First-principles data

Q: What does G₀W₀@r2SCAN give for Sc3TiN4 (Pm-3m)?
A: The τe at 2 eV (G₀W₀) is 4.0 fs, the G0W0 electron inelastic scattering length at 2 eV is 2.0 nm, the G0W0 electron inelastic scattering length at 5 eV is 0.8 nm, the inelastic lifetime τ of 2 eV holes in the G0W0 approximation is 26.2 fs and the hole λ_inel (2 eV, G₀W₀) is 12.6 nm.

Task: estimate the r2SCAN+rVV10 result for Fr5CuO2Po (P4/mmm) (+0.5% uniaxial strain along [110]).
Answer: volume 39.6 Å³/atom